First-principles data

Q: What does DFT (r2SCAN) give for SrAl2O4 [#40]?
A: The ρ is 3.54 g/cm³.

Q: What does DFT (r2SCAN) give for Sc2PdGe [#11]?
A: The ρ is 5.82 g/cm³, the decomposition energy ΔEd (compound minus competing phases) is 13 meV/atom and the density of states at the Fermi level is 0.18 per eV per atom.

Q: What does DFT (r2SCAN) give for Sc4BN5 [#63]?
A: The ρ is 3.95 g/cm³, the decomposition energy ΔEd (compound minus competing phases) is 244 meV/atom and the cohesive energy per atom is 6.40 eV/atom.

Q: What does DFT (r2SCAN) give for MgMnCo4Au2N2 [I4/mmm]?
A: The ρ is 10.33 g/cm³, the average nearest-neighbor distance is 2.090 Å, the cell parameter a is 5.375 Å, the c is 8.201 Å and the mean distance between the cobalt site and the 2 closest atoms is 1.903 Å.

Q: What does DFT (r2SCAN) give for ordered Ba0.5Sr1.5Hf0.5Ti0.5O4 [#38]?
A: The ρ is 6.06 g/cm³, the decomposition energy ΔEd (compound minus competing phases) is 35 meV/atom and the cohesive energy per atom is 6.31 eV/atom.

In experiments on EuSi2 (phase not stated), the density is 5.46 g/cm³ (298 K, tetragonal crystals).
Task: estimate the DFT (r2SCAN) result for EuSi2 [#191].
Answer: ρ 5.66 g/cm³

Measurements on TiAl (γ, L1_0, P4/mmm) find a density of 3.837 g/cm³.
Task: estimate the DFT-PBEsol result for gamma TiAl.
Answer: ρ 3.94 g/cm³, decomposition energy ΔEd (compound minus competing phases) -23 meV/atom and density of states at the Fermi level 0.90 per eV per atom

Experimentally, SrI2 (Pbca) has a density of 4549 kg/m³ (298 K).
Q: What does DFT (r2SCAN) give for SrI2 [#189]?
A: The ρ is 4.896 g/cm³, the average nearest-neighbor distance is 3.450 Å, the cell parameter a is 8.908 Å, the c is 5.056 Å and the mean distance between the strontium site and the 9 closest atoms is 3.552 Å.

Q: What does r2SCAN+rVV10 give for WSi7Se8S7F [#1]?
A: The ρ is 3.57 g/cm³, the decomposition energy ΔEd (compound minus competing phases) is 176 meV/atom and the cohesive energy per atom is 4.18 eV/atom.

Task: estimate the r2SCAN+rVV10 result for CaAlC2 [#1].
Answer: ρ 2.88 g/cm³, decomposition energy ΔEd (compound minus competing phases) 63 meV/atom and cohesive energy per atom 5.61 eV/atom

Task: estimate the r2SCAN+rVV10 result for Ac2Te3 [#70] (without spin polarization).
Answer: ρ 6.11 g/cm³ and cohesive energy per atom 4.84 eV/atom

Task: estimate the DFT (r2SCAN) result for calcite-type AlBO3.
Answer: ρ 3.60 g/cm³, decomposition energy ΔEd (compound minus competing phases) 2 meV/atom and cohesive energy per atom 6.62 eV/atom

Task: estimate the DFT (r2SCAN) result for K2PBr5 [#107].
Answer: ρ 3.126 g/cm³, average nearest-neighbor distance 2.740 Å, cell parameter a 7.730 Å, c 9.045 Å and first-shell ⟨d⟩ at the Br site 2.520 Å

Q: What does r2SCAN+rVV10 give for amorphous 68.8ZrO2·20.1SiO2·5.8La2O3·5.3HfO2 (remark: a learned potential made the glass)?
A: The mass density is 5.214 g/cm³, the modulus of elasticity in tension is 118.810 GPa, the average cation coordination number is 6.074, the mean bond length ⟨d⟩ is 2.116 Å and the formation energy is -3.553 eV/atom.

Q: What does DFT (r2SCAN) give for BaAl4Se7 [#7]?
A: The ρ is 4.12 g/cm³, the decomposition energy ΔEd (compound minus competing phases) is 16 meV/atom and the cohesive energy per atom is 4.14 eV/atom.

Task: estimate the DFT (r2SCAN) result for Ni2Cu5 [C2/c].
Answer: ρ 9.263 g/cm³, average nearest-neighbor distance 2.482 Å, cell parameter a 11.11 Å, lattice parameter b 4.335 Å, c 6.484 Å and cell angle beta (conventional cell) 92.57 deg

Q: What does DFT (r2SCAN) give for In2NbO3 [#4]?
A: The ρ is 6.09 g/cm³, the cohesive energy per atom is 5.22 eV/atom and the density of states at the Fermi level is 0.11 per eV per atom.

Task: estimate the DFT (r2SCAN) result for Sm2PdAs2 [#194].
Answer: ρ 7.99 g/cm³, decomposition energy ΔEd (compound minus competing phases) 5 meV/atom and density of states at the Fermi level 0.24 per eV per atom

Q: What does DFT (r2SCAN) give for Cs2ScInSn3 [#62]?
A: The ρ is 3.31 g/cm³, the decomposition energy ΔEd (compound minus competing phases) is 227 meV/atom and the cohesive energy per atom is 2.72 eV/atom.

Task: estimate the r2SCAN+rVV10 result for amorphous Si50Al35Sr15 oxynitride with 11% N (remark: a learned potential made the glass).
Answer: mass density 2.939 g/cm³, modulus of elasticity in tension 88.244 GPa, average cation coordination number 4.565, mean bond length ⟨d⟩ 1.932 Å and formation energy -2.895 eV/atom

Task: estimate the DFT (r2SCAN) result for ordered BaIn3.5Ga0.5 [#115].
Answer: ρ 6.47 g/cm³

Q: What does DFT (r2SCAN) give for InNbO3 [#1] (without spin polarization)?
A: The ρ is 5.64 g/cm³.

Task: estimate the DFT (r2SCAN) result for amorphous Fe77Co10B13 (remark: a learned potential made the glass).
Answer: mass density 7.55 g/cm³

Task: estimate the DFT (r2SCAN) result for Cu5O4F [P1].
Answer: ρ 6.06 g/cm³, decomposition energy ΔEd (compound minus competing phases) 33 meV/atom and cohesive energy per atom 4.03 eV/atom